Calculations on orthorhombic Ni2Co3Y in Cmmm with r2SCAN yield a unit cell volume (Z = 2) of 163.7 Å³ and a volume per atom of 13.64 Å³. Calculations on tetragonal Sn3S2Se in I4/mmm with PBEsol yield a unit cell volume (Z = 2) of 293.9 Å³.